Simulation summary

Cl2 Cu4 La5 O4 P4 (I4/mmm, No. 139) | r2SCAN meta-GGA | ⟨q_Bader⟩(La): 1.97 e | ⟨q_Bader⟩(Cu): 0.20 e | ⟨q_Bader⟩(P): -0.93 e | ⟨q_Bader⟩(O): -1.34 e | ⟨q_Bader⟩(Cl): -0.79 e
Ir6 V1 W5 (Immm, No. 71) | r2SCAN meta-GGA | ⟨q_Bader⟩(V): 1.20 e | ⟨q_Bader⟩(W): 0.90 e | ⟨q_Bader⟩(Ir): -0.95 e
Ca2 Pd17 (R-3m, No. 166) | r2SCAN meta-GGA | ⟨q_Bader⟩(Ca): 1.48 e | ⟨q_Bader⟩(Pd): -0.17 e
Ba5 Fe3 O15 W2 (C2/m, No. 12) | r2SCAN+U | ⟨q_Bader⟩(Ba): 1.59 e | ⟨q_Bader⟩(Fe): 1.77 e | ⟨q_Bader⟩(W): 3.14 e | ⟨q_Bader⟩(O): -1.30 e